First-principles data

formula  space group  system  method  frontier d-electron bandwidth W [eV]  maximum hopping amplitude t_max of the frontier d bands [eV]  dimensionality of the network of ions linked by large transfer integrals  spread of the on-site energies of the frontier d orbitals [eV]
monoclinic Li₂RuNbO₆  Pc  bands: r2scan  r2SCAN  2.29  0.336  2  0.24